{"formula": "ordered In0.875Ga0.125P", "sg": "Fmm2", "case": "V_{P}^0 center (site 4 of 4), 32-atom simulation cell", "xc": "HSE06", "computed largest eigenvalue gap in the neighborhood of the Fermi level [eV]": 0.811, "computed energy separation between the highest filled and lowest empty states [eV]": 0.000}
{"formula": "hexagonal gallium(II) sulfide", "case": "Sc_{Ga} center, substitution level 1/16", "xc": "HSE06+D3(BJ)", "computed largest eigenvalue gap in the neighborhood of the Fermi level [eV]": 2.144, "computed energy separation between the highest filled and lowest empty states [eV]": 2.144, "observed": "undoped GaS (P63/mmc): band gap 2.5 eV"}